formula & symmetry & functional & remark & result \\
\hline
AgYZn4 & P6/mmm & PBEsol & - & volume of the conventional unit cell (6 atoms) 102.1 Å³ \\
Mg2Cd & Fm-3m & PET-MAD-S 1.6 (machine-learned potential) & - & volume of the conventional unit cell 304.9 Å³; number of atoms in the cell 12 \\
GaPbBi2 & Fm-3m & PBEsol & - & volume of the conventional unit cell (16 atoms) 441.8 Å³ \\
Ni2Te4Br & C2/m & r2SCAN+rVV10 & - & volume of the conventional unit cell 335.4 Å³; number of formula units Z 2 \\
C10H7ClN2O2 & P21 & r2SCAN+rVV10 & - & volume of the conventional unit cell 442.6 Å³; number of formula units Z 2; volume per atom 10.06 Å³ \\
AgCu9 & P4/m & SevenNet-l3i5 (machine-learned potential) & - & volume of the conventional unit cell 124.5 Å³; number of atoms in the cell 10 \\
ZnMoCl4 & C2/c & r2SCAN+U+rVV10 & - & volume of the conventional unit cell 599.8 Å³; number of formula units Z 4; volume per atom 24.99 Å³ \\
Cs3P2Br7Cl2 & Cm & r²SCAN & - & volume of the conventional unit cell (28 atoms) 942.5 Å³; volume per atom 33.66 Å³ \\
B11 ZrAg & - & rVV10 & - & volume of the conventional unit cell (4 atoms) 82.48 Å³; volume per atom 20.62 Å³ \\
Li2CdSiTe4 & I-42m & r2SCAN+rVV10 & - & volume of the conventional unit cell 479.4 Å³; number of atoms in the cell 16 \\
cubic perovskite barium metaplumbate & - & MS-B86bl & - & volume of the conventional unit cell 82.15 Å³; number of formula units Z 1 \\
InGaAsSb & R3m & PET-OMat-S (machine-learned potential) & - & volume of the conventional unit cell (hexagonal axes) 362.1 Å³; number of formula units Z 3 \\
KPb2Cl5 (potassium lead chloride) & P21/c & RPBE & - & volume of the conventional unit cell (Z = 4) 1179 Å³ \\
Y6OsTe2 & P-62m & r2SCAN+rVV10 & - & volume of the conventional unit cell (9 atoms) 241.5 Å³ \\
In4AlP2Sb3 & Imm2 & PBEsol & doubtful: it relaxed to a cell whose proportions differ from the given one's by over 8% & volume of the conventional unit cell 591.2 Å³; number of formula units Z 2; volume per atom 29.56 Å³ \\
SrNiLiGa & R3m & HSE06 & - & volume of the conventional unit cell (hexagonal axes, 12 atoms) 252.2 Å³ \\
ScRh2Ni & P4/mmm & HSE06 & - & volume of the conventional unit cell 55.79 Å³; number of atoms in the cell 4 \\
sphalerite-type cadmium telluride & - & PBEsol & - & volume of the conventional unit cell 270.8 Å³; number of formula units Z 4 \\
LaNiO3 & R-3c & PBEsol & - & volume of the conventional unit cell (hexagonal axes, 30 atoms) 328.1 Å³; volume per atom 10.94 Å³ \\
Ta3Ru4 & R-3 & r²SCAN & - & volume of the conventional unit cell (hexagonal axes, 42 atoms) 649.3 Å³; volume per atom 15.46 Å³ \\
CoRu3Sn & Cm & r²SCAN & - & volume of the conventional unit cell 288.0 Å³; number of formula units Z 4 \\
ScTi2Co3 & P4/mmm & r²SCAN & - & volume of the conventional unit cell (Z = 1) 84.34 Å³ \\
NiCO3 (nickel carbonate) & R-3c & PBEsol & - & volume of the conventional unit cell (hexagonal axes) 262.4 Å³; number of atoms in the cell 30; volume per atom 8.746 Å³ \\
Li6Mn4Sb5 & I-4 & PBE & - & volume of the conventional unit cell (Z = 2) 660.3 Å³; volume per atom 22.01 Å³ \\